Formula & Symmetry & Case & Functional & Longest Se–neighbour distance in the first coordination sphere [Å] & Average lateral strain [%] \\
\hline
In4 S1 Se5 & No. 8 & uniaxially strained by -2.4% along [010] & r²SCAN+D3(BJ) & 2.792 & 0.663 \\